Compound  Symmetry  System  Theory  Remark  Result  expt.
molybdenum mononitride  P6$_{3}$/mmc  -  r2SCAN  -  computed band gap 0.00 eV  MoN (phase not stated): band gap = 0 eV (a metal, no gap)
Co$_{5}$Ga$_{6}$V  Immm  -  r2SCAN  -  volume 12.1 Å³ per atom  -
Cu$_{6}$YZr$_{2}$  P6/mmm  -  r2SCAN  -  unscreened plasma energy of free electrons 4.22 eV; lowest plasmon 13.51 eV; plasmonic quality −ε1/ε2 at 633 nm 1.0; sunlight absorbed by an opaque piece 34 %; daylight through a 10 nm film 32 %; width of hyperbolic range 0.00 eV  -
Cl$_{6}$CsNaNb  P$\bar{3}$1c  -  r2SCAN+rVV10  -  net magnetic moment 0.11 μB per atom  -
BLa$_{2}$MnPt$_{6}$  R$\bar{3}$m  -  r2SCAN  -  nearest neighbours (Pt–B) 2.11 Å; nearest neighbours (Mn–Pt) 2.60 Å; nearest neighbours (La–Pt) 3.06 Å  -
Bi4Ir2O11  P-1  -  HSE06  -  sizes of the largest moments within atomic spheres (Ir) 0.69 μB; sizes of the largest moments within atomic spheres (O) 0.13 μB  -
KAgHfSeS2  P21/m  -  r2SCAN  -  band centre from the valence band top (filled shells, Se 4p) -2.68 eV; electrons per atom (filled shells, S 3p) 4.8; band centre from the valence band top (filled shells, S 3p) -3.39 eV  -
Ca$_{6}$Se$_{8}$Y  Fm$\bar{3}$m  -  r2SCAN+rVV10  -  mean Bader basin volume (Ca) 13.8 Å³; mean Bader basin volume (Y) 15.0 Å³; mean Bader basin volume (Se) 38.6 Å³  -
rhombohedral NaDyIn$_2$Cl$_6$  #146  -  r2SCAN+rVV10  4f levels left out  computed band gap 3.84 eV  -
La$_{2}$Ni$_{2}$PSb  P$\bar{6}$m2  -  r2SCAN  -  resistivity times mean free path along worst axis 58.0 ×10⁻¹⁶ Ω m²  -
LaAl$_{0.5}$Sc$_{0.5}$O$_{3}$/KNbO$_{3}$ heterojunction on a (001) NaTa$_{0.75}$Nb$_{0.25}$O$_{3}$ substrate  -  -  a dielectric-dependent hybrid + SOC  this method failed a lab check: barrier for electrons  electron barrier from the first layer into the second -3.537 eV  -
monoclinic nickel diphosphide  -  electron carriers  r2SCAN + SOC  The undoped crystal's own electrons and holes change the coefficient by 10 μV/K or more up to 10¹⁸ per cm³ at 600 K and up to 10¹⁹ at 900 K, and the second set's often at heavier doping and lower temperature too. Those values hang on the gap, and on giving electrons and holes the same relaxation time. r2SCAN usually makes a gap too narrow  Seebeck coefficient at 900 K (doping 1e+18 per cm³) -184 μV/K; Seebeck coefficient at 900 K (doping 1e+19 per cm³) -240 μV/K; Seebeck coefficient at 900 K (doping 1e+20 per cm³) -228 μV/K; Seebeck coefficient at 900 K (doping 1e+21 per cm³) -122 μV/K  -
HoMg (100) on top of Ag$_{3}$PO$_{4}$ (100)  -  -  r2SCAN+rVV10  this method failed a lab check: work of separation  work of separation 5.59 J/m²  -
CaFeZn2H8  P-3  -  r2SCAN  -  mean electron effective mass 0.86 electron masses  -
TiNbSb  I4/mmm  -  MS0  -  volume 19.3 Å³ per atom  -
AsOSc$_{2}$  R$\bar{3}$m  -  r2SCAN  metallic, and in good metals electrons carry most of the heat  electronic thermal conductivity by Wiedemann Franz at 300 K 8.1 W/(m K); bulk over shear modulus 1.81; longitudinal sound speed 6.59 km/s; transverse sound speed 3.72 km/s; mean sound speed 4.14 km/s; Debye temperature 495 K; minimum lattice thermal conductivity 1.3 W/(m K)  -
Ag$_{2}$Pd$_{9}$Y  P4/mmm  -  r2SCAN  -  mean Bader basin volume (Y) 12.9 Å³; mean Bader basin volume (Pd) 16.6 Å³; mean Bader basin volume (Ag) 15.1 Å³  -
SrGd$_{0.25}$Y$_{1.75}$O$_{4}$  Pnma  substitutionally disordered alloy  HSE06  -  computed band gap 5.24 eV  -
GeRuTe  P2$_{1}$/c  -  r2SCAN  -  energy above hull 71 meV/atom; cohesive energy 4.41 eV/atom; density 8.60 g/cm³; formation energy with spin-orbit coupling -0.258 eV/atom  -
BaMn2F6  P-31m  -  PBEsol+U  -  largest spin moment on one atom 4.675 μB  -
SSe$_{3}$TaW  Pm  +0.75% biaxial strain in the (001) plane  HISS+SOC  -  computed band gap 0.00 eV  -
Li$_{12}$Mo$_{5}$O$_{17}$  P$\bar{1}$  -  r2SCAN+U  -  computed band gap 1.24 eV  -
Bi$_{2}$O$_{2}$Se$_{3}$Sr$_{2}$  C2/m  Sr$_{\mathrm{Bi}}$ center, in the growth that favours it most  r2SCAN with HSE06 band edges  -  formation energy with Fermi level in mid gap 0.10 eV  -
MnO$_{8}$P$_{2}$Rb  P$\bar{1}$  -  HSE06  -  computed least direct gap 0.69 eV  -
CrIr$_{2}$Rh$_{6}$  C2/m  -  r2SCAN  -  mean Bader basin volume (Cr) 9.2 Å³; mean Bader basin volume (Rh) 13.8 Å³; mean Bader basin volume (Ir) 15.7 Å³  -
sulvanite-type copper vanadium telluride  P$\bar{4}$3m  at 300 K  r2SCAN+rVV10  -  median free path (heat carriers) 110 nm; median speed (heat carriers) 1.6 km/s; median lifetime (heat carriers) 62 ps  -
Pd$_{4}$Zn$_{5}$Zr  P4/mmm  -  r2SCAN  -  states at the Fermi level 0.39 per eV per atom  -
MgO  Fm-3m  Na migration by the interstitial mechanism, rock-salt, charge +1  r2SCAN  -  migration barrier (in all three dimensions) 0.34 eV  -
Fe$_{6}$GaGe  P$\bar{6}$m2  -  r2SCAN  -  electrons per atom (filled shells, Fe 3d) 6.8; band centre from the Fermi level (filled shells, Fe 3d) -2.64 eV; electrons per atom (filled shells, Ga 4s) 1.3; band centre from the Fermi level (filled shells, Ga 4s) -7.65 eV; electrons per atom (filled shells, Ga 4p) 2.8; band centre from the Fermi level (filled shells, Ga 4p) -3.84 eV  -
Ca2IrCu2  C2/c  -  r2SCAN  -  formation energy -0.22 eV per atom  -
Sc4Zr3O12  R3  -  HSE06  -  computed least direct gap 5.85 eV; density 4.87 g/cm³; energy above competing phases 14 meV/atom  -
Bi$_{2}$SbSc$_{3}$  Immm  -  r2SCAN+rVV10  -  volume 26.2 Å³ per atom  -